| formula | symmetry | case | method | remark | result |
|---|---|---|---|---|---|
| Pa2CH2 | P-3m1 | - | DFT (r2SCAN) | - | occupied H 1s band centre relative to E_F -5.27 eV |
| BeIn2Po4 | I-4 | - | hybrid DFT (HSE06) | - | computed E_g^dir 0.86 eV; computed energy gap including spin-orbit interaction 0.00 eV |
| delafossite CuScO2 | R-3m | self-trapped hole | DFT (r2SCAN) | no self-trapped carrier was found | polaron binding energy 0.00 eV |
| HoMoB4 | Pbam | - | r2SCAN shifted to the HSE06 gap | - | index of refraction along a at a wavelength of 589 nm 3.71; index of refraction for b-polarized light (589 nm) 4.00; c-axis refractive index at 589 nm 3.83 |